First-principles data

r2SCAN with HSE06 band edges predicts that Zr on Er's site in ErPO4 [I41/amd] (remark: 4f levels left out) has a (+1/0) charge transition level above the VBM of 5.26 eV and a (+1/0) charge transition level below the CBM of 2.83 eV.
r2SCAN+rVV10 with dielectric-dependent hybrid r2SCAN band edges gives I-42d MgSiAs2(110) on I-42d ZnSiAs2(110) (remark: this method missed its lab check) a valence band lineup (MgSiAs2 measured from ZnSiAs2) of -0.47 eV and a conduction band lineup (MgSiAs2 measured from ZnSiAs2) of -0.27 eV.